- zircon-type ScPO$_4$, missing Sc atom: r2SCAN with HSE06 band edges zero phonon line (electron capture at charge -2) 4.58 eV, relaxation energy (electron capture at charge -2) 1.27 eV, mean phonon energy (electron capture at charge -2) 82 meV, lower bound on the Huang Rhys factor (electron capture at charge -2) 15.4, classical barrier to nonradiative capture (electron capture at charge -2) 2.16 eV, emission peak if radiative (electron capture at charge -2) 3.31 eV
- scheelite-type LuVO4 in I41/a, Si on V's site: r2SCAN with HSE06 band edges (remark: further charges may be stable) zero phonon line (electron capture at charge 0) 2.99 eV, relaxation energy (electron capture at charge 0) 1.09 eV, mean phonon energy (electron capture at charge 0) 60 meV, lower bound on the Huang Rhys factor (electron capture at charge 0) 18.1, classical barrier to nonradiative capture (electron capture at charge 0) 0.83 eV, emission peak if radiative (electron capture at charge 0) 1.90 eV
- dolomite-type MgSn(BO$_3$)$_2$, Li-for-Mg substitution: r2SCAN with HSE06 band edges (remark: further charges may be stable) zero phonon line (electron capture at charge 0) 4.37 eV, relaxation energy (electron capture at charge 0) 1.21 eV, mean phonon energy (electron capture at charge 0) 94 meV, lower bound on the Huang Rhys factor (electron capture at charge 0) 12.9, classical barrier to nonradiative capture (electron capture at charge 0) 2.06 eV, emission peak if radiative (electron capture at charge 0) 3.16 eV
- Al2GeO4F2 in Pnma, Sm on Al's site: r2SCAN with HSE06 band edges zero phonon line (electron capture at charge +1) 5.20 eV, relaxation energy (electron capture at charge +1) 1.63 eV, mean phonon energy (electron capture at charge +1) 67 meV, lower bound on the Huang Rhys factor (electron capture at charge +1) 24.4, classical barrier to nonradiative capture (electron capture at charge +1) 1.96 eV, emission peak if radiative (electron capture at charge +1) 3.57 eV
- InNbO$_4$ in #13, F-for-O substitution, 4g (0.24, 0.12, 0.6): r2SCAN with HSE06 band edges (remark: further charges may be stable) zero phonon line (hole capture at charge 0) 3.89 eV, relaxation energy (hole capture at charge 0) 0.85 eV, mean phonon energy (hole capture at charge 0) 75 meV, lower bound on the Huang Rhys factor (hole capture at charge 0) 11.3, classical barrier to nonradiative capture (hole capture at charge 0) 2.73 eV, emission peak if radiative (hole capture at charge 0) 3.04 eV
- GaTeCl in #58, Te on the Ga site: r2SCAN+rVV10 with HSE06 band edges zero phonon line (hole capture at charge -1) 1.74 eV, relaxation energy (hole capture at charge -1) 0.42 eV, mean phonon energy (hole capture at charge -1) 18 meV, emission peak if radiative (hole capture at charge -1) 1.32 eV, emission width at 300 K (hole capture at charge -1) 0.35 eV
- YSnF7 in P21/c, interstitial Sn: r2SCAN with HSE06 band edges (remark: further charges may be stable) zero phonon line (hole capture at charge 0) 4.71 eV, relaxation energy (hole capture at charge 0) 1.75 eV, mean phonon energy (hole capture at charge 0) 40 meV, lower bound on the Huang Rhys factor (hole capture at charge 0) 44.4, classical barrier to nonradiative capture (hole capture at charge 0) 1.25 eV, emission peak if radiative (hole capture at charge 0) 2.96 eV
- Cd$_4$ZnS$_5$ in #160, S on the Cd site, 3a (0, 0, 0.2): r2SCAN with HSE06 band edges zero phonon line (electron capture at charge +1) 1.50 eV, relaxation energy (electron capture at charge +1) 0.58 eV, mean phonon energy (electron capture at charge +1) 22 meV, lower bound on the Huang Rhys factor (electron capture at charge +1) 25.9, classical barrier to nonradiative capture (electron capture at charge +1) 0.37 eV, emission peak if radiative (electron capture at charge +1) 0.92 eV
- wurtzite AlN in P63mc, Mo on Al's site: r2SCAN with HSE06 band edges zero phonon line (electron capture at charge +2) 3.78 eV, relaxation energy (electron capture at charge +2) 0.76 eV, mean phonon energy (electron capture at charge +2) 97 meV, lower bound on the Huang Rhys factor (electron capture at charge +2) 7.9, classical barrier to nonradiative capture (electron capture at charge +2) 2.98 eV, emission peak if radiative (electron capture at charge +2) 3.02 eV
- Y$_3$ONS$_2$ in #12, S on the O site: r2SCAN with HSE06 band edges zero phonon line (electron capture at charge +1) 2.60 eV, relaxation energy (electron capture at charge +1) 0.44 eV, mean phonon energy (electron capture at charge +1) 45 meV, lower bound on the Huang Rhys factor (electron capture at charge +1) 9.7, classical barrier to nonradiative capture (electron capture at charge +1) 2.64 eV, emission peak if radiative (electron capture at charge +1) 2.16 eV
- spurrite (Ca$_5$Si$_2$O$_8$(CO$_3$)), La-for-Ca substitution, Wyckoff position 4e at (0.04, 0.06, 0.26): r2SCAN with HSE06 band edges zero phonon line (hole capture at charge -1) 4.67 eV, relaxation energy (hole capture at charge -1) 1.94 eV, mean phonon energy (hole capture at charge -1) 90 meV, lower bound on the Huang Rhys factor (hole capture at charge -1) 21.5, classical barrier to nonradiative capture (hole capture at charge -1) 0.96 eV, emission peak if radiative (hole capture at charge -1) 2.73 eV
- Zn3(AsO4)2 in P21/c, Zn vacancy, site 4e at 0.02 0.14 0.61: r2SCAN with HSE06 band edges zero phonon line (electron capture at charge -1) 2.51 eV, relaxation energy (electron capture at charge -1) 1.48 eV, mean phonon energy (electron capture at charge -1) 59 meV, lower bound on the Huang Rhys factor (electron capture at charge -1) 25.3, classical barrier to nonradiative capture (electron capture at charge -1) 0.18 eV, emission peak if radiative (electron capture at charge -1) 1.02 eV
- ZnBeTe$_2$ in #31, missing Te atom, 2a (0, 0.86, 0.23): r2SCAN+rVV10 with HSE06 band edges (remark: further charges may be stable) zero phonon line (hole capture at charge -2) 1.50 eV, relaxation energy (hole capture at charge -2) 0.42 eV, mean phonon energy (hole capture at charge -2) 23 meV, classical barrier to nonradiative capture (hole capture at charge -2) 0.69 eV, emission peak if radiative (hole capture at charge -2) 1.08 eV, emission width at 300 K (hole capture at charge -2) 0.36 eV
- Li$_6$Nb$_2$O$_7$ in #2, missing O atom, atomic position 2i: 0.0, 0.48, 0.23: r2SCAN with HSE06 band edges (remark: further charges may be stable; By its imaginary polar vibration the perfect crystal would distort at 0 K, and these numbers are for the undistorted form) zero phonon line (hole capture at charge -1) 1.03 eV, relaxation energy (hole capture at charge -1) 0.72 eV, mean phonon energy (hole capture at charge -1) 59 meV, lower bound on the Huang Rhys factor (hole capture at charge -1) 12.2, classical barrier to nonradiative capture (hole capture at charge -1) 0.03 eV
- wurtzite-stannite Cu$_2$MgSiSe$_4$, missing Se atom, 2a (0, 0.35, 0.89): DD-RSH-CAM (remark: further charges may be stable) zero phonon line (electron capture at charge +1) 2.15 eV, relaxation energy (electron capture at charge +1) 1.06 eV, emission peak if radiative (electron capture at charge +1) 1.09 eV, emission width at 300 K (electron capture at charge +1) 0.58 eV
- Mg$_3$SeS$_2$ in #71, missing Mg atom, 2a (0, 0, 0): r2SCAN with HSE06 band edges (remark: further charges may be stable) zero phonon line (electron capture at charge -1) 2.32 eV, relaxation energy (electron capture at charge -1) 0.62 eV, mean phonon energy (electron capture at charge -1) 36 meV, lower bound on the Huang Rhys factor (electron capture at charge -1) 17.1, classical barrier to nonradiative capture (electron capture at charge -1) 1.16 eV, emission peak if radiative (electron capture at charge -1) 1.70 eV
- K$_2$UO$_4$ in #139, Nb-for-U substitution: r2SCAN with HSE06 band edges (remark: further charges may be stable) zero phonon line (electron capture at charge 0) 2.53 eV, relaxation energy (electron capture at charge 0) 1.27 eV, mean phonon energy (electron capture at charge 0) 47 meV, lower bound on the Huang Rhys factor (electron capture at charge 0) 27.0, classical barrier to nonradiative capture (electron capture at charge 0) 0.31 eV, emission peak if radiative (electron capture at charge 0) 1.26 eV
- MgCdTe$_2$ in #115, missing Te atom: r2SCAN+rVV10 with HSE06 band edges (remark: further charges may be stable) zero phonon line (hole capture at charge +1) 1.51 eV, relaxation energy (hole capture at charge +1) 1.10 eV, mean phonon energy (hole capture at charge +1) 10 meV, lower bound on the Huang Rhys factor (hole capture at charge +1) 111.9, classical barrier to nonradiative capture (hole capture at charge +1) 0.04 eV
- Rb₂PtCl₆ (rubidium chloroplatinate) in #225, Va_Pt center: r2SCAN+rVV10 with HSE06 band edges zero phonon line (hole capture at charge -1) 2.14 eV, relaxation energy (hole capture at charge -1) 0.95 eV, mean phonon energy (hole capture at charge -1) 11 meV, lower bound on the Huang Rhys factor (hole capture at charge -1) 86.0, classical barrier to nonradiative capture (hole capture at charge -1) 0.37 eV, emission peak if radiative (hole capture at charge -1) 1.18 eV
- Cu$_2$HgO$_4$ in #88, Cr-for-Cu substitution: r2SCAN with HSE06 band edges (remark: further charges may be stable) zero phonon line (electron capture at charge +2) 0.97 eV, relaxation energy (electron capture at charge +2) 0.16 eV, mean phonon energy (electron capture at charge +2) 56 meV, lower bound on the Huang Rhys factor (electron capture at charge +2) 2.9, emission peak if radiative (electron capture at charge +2) 0.81 eV
- Mg$_6$SeS$_5$ in #12, Cr-for-Mg substitution, atomic position 4i: 0.26, 0, 0.75: r2SCAN with HSE06 band edges zero phonon line (hole capture at charge 0) 1.93 eV, relaxation energy (hole capture at charge 0) 0.79 eV, mean phonon energy (hole capture at charge 0) 33 meV, lower bound on the Huang Rhys factor (hole capture at charge 0) 24.0, classical barrier to nonradiative capture (hole capture at charge 0) 0.42 eV, emission peak if radiative (hole capture at charge 0) 1.15 eV
- S$_2$I$_2$O$_{11}$ in #14, Cl-for-O substitution, Wyckoff position 4e at (0.08, 0.67, 0.68): r2SCAN+rVV10 with HSE06 band edges zero phonon line (hole capture at charge 0) 2.97 eV, relaxation energy (hole capture at charge 0) 1.05 eV, mean phonon energy (hole capture at charge 0) 52 meV, lower bound on the Huang Rhys factor (hole capture at charge 0) 20.2, classical barrier to nonradiative capture (hole capture at charge 0) 0.87 eV, emission peak if radiative (hole capture at charge 0) 1.92 eV
- GeAt$_4$O$_{12}$ in #2, At self-interstitial: r2SCAN with HSE06 band edges zero phonon line (hole capture at charge +1) 1.84 eV, relaxation energy (hole capture at charge +1) 0.66 eV, mean phonon energy (hole capture at charge +1) 53 meV, classical barrier to nonradiative capture (hole capture at charge +1) 0.52 eV, emission peak if radiative (hole capture at charge +1) 1.18 eV, emission width at 300 K (hole capture at charge +1) 0.50 eV
- loellingite FeAs$_2$, Se-for-As substitution: r2SCAN with HSE06 band edges zero phonon line (electron capture at charge +1) 0.68 eV, relaxation energy (electron capture at charge +1) 0.14 eV, mean phonon energy (electron capture at charge +1) 31 meV, lower bound on the Huang Rhys factor (electron capture at charge +1) 4.4, classical barrier to nonradiative capture (electron capture at charge +1) 0.52 eV, emission peak if radiative (electron capture at charge +1) 0.54 eV